First-principles data

Hf2Mn3Fe (space group R-3m, no. 166)
functional: r²SCAN
density of electronic states g(E) within roughly 0.2 eV on either side of the Fermi level: 0.767 states/eV per atom
spin polarization near the Fermi level: 53.12 %
highest spin magnetic moment among all atomic sites: 1.766 μ_B

Ca3ScHf2P6 (space group C2/m)
functional: r²SCAN
DOS at E_F with SOC: 0.21 per eV per atom
SOC-corrected cohesive energy: 4.98 eV atom⁻¹

Cu3Fe4(PO4)6 (space group P-1, no. 2)
functional: r²SCAN+U
bulk modulus divided by modulus of rigidity: 2.15
longitudinal acoustic velocity: 6.94 km s⁻¹
shear-wave speed c_s: 3.72 km s⁻¹
v_m: 4.16 km s⁻¹
Debye temperature: 556 K
minimum lattice thermal conductivity κ_min: 1.6 W/mK

SrCa(CO3)2 (space group Pmc21), O vacancy, site 2b at 0.5 0.15 0.88
functional: HSE06
(−/2−) CTL above the VBM: 6.68 eV
(−/2−) CTL below the CBM: 0.11 eV